First-principles data

r2SCAN+rVV10 predicts that Bi₂O₃(101̄) (P2₁/c) on SrTiO₃(100) (Pm3̄m) has a work of separation W_sep of 1.11 J/m2, a shortest interfacial contact distance of 1.86 Å and an interfacial dipole shift of -1.07 eV. HSE06 + SOC predicts that rhombohedral TeSe₂ (R3̄m, rhombohedral) has an intrinsic S at T = 300 K (DOS scattering model) of -365 μV K⁻¹, an intrinsic S at T = 600 K (DOS scattering model) of -172 μV K⁻¹ and an intrinsic S at T = 900 K (DOS scattering model) of -112 μV K⁻¹. DFT-r2SCAN predicts that rhombohedral Hf₂Ir₃Si (R3̄m, rhombohedral) has an Ir–Si nearest-neighbor distance of 2.48 Å and a Hf–Ir nearest-neighbor distance of 2.85 Å. DFT-r2SCAN predicts that orthorhombic TaNb₂Pt₃ (Pmma, orthorhombic) has an absolute value of the nuclear quadrupole coupling constant of niobium of 10.1 MHz and a highest-frequency Nb NQR line of 1.60 MHz. r2SCAN+rVV10 predicts that a-(GeO₂)₀.₅₂₆(ZnO)₀.₄₂₁(Al₂O₃)₀.₀₅₃ (remark: a learned potential made the glass) has a density of 4.756 g/cc, an elastic modulus (E) of 87.867 GPa, an average cation coordination number of 4.492, an average bond length d_avg of 1.878 Å and a formation energy E_f of -1.842 eV/atom. DFT-r2SCAN predicts that orthorhombic Ti₂NbGa₃ (Cmmm, orthorhombic) has a titanium 3d occupation number per atom of 2.9, a mean energy of the filled titanium 3d states measured from the Fermi level of -1.63 eV, a niobium 4d occupation number per atom of 4.4, a mean energy of the filled niobium 4d states measured from the Fermi level of -2.29 eV, a gallium 4s occupation number per atom of 1.0 and a mean energy of the filled gallium 4s states measured from the Fermi level of -7.20 eV. r2SCAN+rVV10 gives trigonal CsKSn₂Bi₂ (P3m1, trigonal) a conduction-band effective mass of 0.21 m_e. DFT-HSE06 predicts that tetragonal YScIn₂N₄ (P4mm, tetragonal) (-2% biaxial strain in the (001) plane) has a minimum optical phonon frequency ω_min at the Γ point (imaginary modes negative) of 112.7 1/cm.